{"compound": "YMoO3", "space_group": "Pnma", "method": "HSE06 hybrid DFT", "mean altermagnetic splitting in HSE06 [eV]": 0.017}